With PBEsol, we obtain for Nb2 Ni1 Pt1 (space group P2/m) a conventional cell volume (Z = 2) of 119.4 Å³.
With r2SCAN+rVV10, we obtain for Cl3 Na1 O4 Ta2 (space group I4/mmm) a unit cell volume of 367.0 Å³ and a number of formula units Z of 2.
Calculations on Ag3 Cs1 O2 (space group P3̄m1) with PBEsol yield a unit cell volume of 148.6 Å³ and a number of formula units Z of 1.
Calculations on LaAlSe2 (space group P21) with PBEsol yield a cell volume V (Z = 2) of 190.5 Å³.